Task: estimate the HSE06 result for the C16H12CdN10S2 (010) surface [No. 2] (N-terminated, with C and S beneath, from the bulk band edges).
Answer: surface ionization potential 7.54 eV

Task: estimate the HSE06 result for the BiSbS3 (100) surface [No. 62] (S-terminated, with Sb beneath, from the bulk band edges).
Answer: surface ionization potential 5.97 eV

Q: What does r2SCAN give for the (100) surface of ZnAl2Se2S2 [C2] (ending in Se (out of SeS) over S (out of SeS) and ZnAl2, from the bulk band edges)?
A: The surface ionization potential is 7.22 eV.

Q: What does r2SCAN+rVV10 give for the (10-2) surface plane of Sc2Te3 (scandium(III) telluride) [No. 11] (Te-terminated, with ScTe beneath, from the bulk band edges)?
A: The surface ionization potential is 5.25 eV.

Q: What does HLE17 give for the (001) surface plane of FeAl3 (iron trialuminide) [No. 136] (thickness t = 12.6 Å)?
A: The surface ionization potential is 4.57 eV.

Task: estimate the r2SCAN+U result for the MoGaCa2O6 (001) surface [No. 14] (terminated by a half layer of Ca2O2, with 2 O beneath, from the bulk band edges).
Answer: surface ionization potential 2.98 eV

Q: What does r2SCAN give for the TiCu4Te4 (001) surface [No. 121] (Cu-terminated, with 2 Te beneath, from the bulk band edges)?
A: The surface ionization potential is 4.30 eV.

Q: What does HSE06 give for the (110) surface plane of Ge (germanium) [No. 136] (hydrogen-terminated film, 9.2 Å thick)?
A: The surface ionization potential is 5.55 eV.

Q: What does PBEsol give for the Ba3GeO (001) surface [No. 62] (thickness t = 7.4 Å)?
A: The surface ionization potential is 1.87 eV.

Q: What does SCAN+rVV10 give for the (100) surface of NaCuZrTe3 [Pnma] (22.1 Å film)?
A: The surface ionization potential is 3.64 eV.

Task: estimate the HSE06 result for the high-temperature Ru2Ge3 (102) surface (terminated by a half layer of Ge, with Ge and Ge beneath, from the bulk band edges).
Answer: surface ionization potential 4.28 eV

Q: What does HSE06 give for the GaBiSr2O6 (001) surface [No. 87] (BiGaO4-terminated, with Sr2O2 beneath, from the bulk band edges)?
A: The surface ionization potential is 6.90 eV.

Q: What does r2SCAN give for the ZnCd2SeTe2 (100) surface [No. 119] (thickness t = 4.4 Å)?
A: The surface ionization potential is 5.58 eV.

Q: What does r2SCAN give for the (111) surface plane of FeGa3 (iron trigallide) [No. 136] (terminated by 2 Ga, with Fe beneath, from the bulk band edges)?
A: The surface ionization potential is 4.71 eV.

Q: What does r2SCAN give for the (110) surface plane of CaTaO2N (calcium tantalum oxynitride) [No. 26] (terminated by O (out of Ca2ON), with Ta, ON, Ca2N (out of Ca2ON) and O beneath, from the bulk band edges)?
A: The surface ionization potential is 3.88 eV.

Task: estimate the r2SCAN result for the L-Mg2NF (001) surface (Mg-terminated, with NF beneath, from the bulk band edges).
Answer: surface ionization potential 4.28 eV